Simulation summary

We ran mBEEF on Ac2HfN2O2 (space group I4/mmm) and found that its conventional cell volume (14 atoms) is 227.1 Å³.
We ran HSE06 on LuHfVB6 (space group Pbam) and found that its conventional cell volume is 347.0 Å³ and its number of formula units Z is 4.
When CsCl-type TaMo is calculated with MACE-MPA-0 (machine-learned potential), the conventional cell volume is 33.77 Å³ and the number of formula units Z is 1.
When TiNbRu2 (space group Fm-3m) is calculated with r²SCAN, the conventional cell volume (16 atoms) is 241.8 Å³.
When ordered Hf0.5Ti0.5Nb (space group F-43m) is calculated with PBEsol, the conventional cell volume is 289.8 Å³ and the number of atoms in the cell is 16.
We ran AM05 on SrCaRh2Zn (space group Imm2) and found that its conventional cell volume (10 atoms) is 207.8 Å³.
We ran HISS+SOC on SrNiTeO6 (space group P312) and found that its conventional cell volume (Z = 1) is 116.0 Å³.
We ran HSE06 on HfTeH2 (space group Pmn2_1) and found that its conventional cell volume is 109.6 Å³ and its number of atoms in the cell is 8.
We ran r²SCAN on Mg2Co2Pb (space group P4/mbm) (remark: doubtful) and found that its conventional cell volume is 179.2 Å³ and its number of atoms in the cell is 10.
We ran r²SCAN on Ca2YTcO6 (space group P2_1/c) and found that its conventional cell volume is 255.8 Å³ and its number of atoms in the cell is 20.
We ran PBEsol on Si2GeSn (space group Pmm2) and found that its conventional cell volume is 95.56 Å³ and its number of formula units Z is 1.
We ran r²SCAN on Nb5Sb4 (space group I4/m) and found that its conventional cell volume (18 atoms) is 386.3 Å³ and its volume per atom is 21.46 Å³.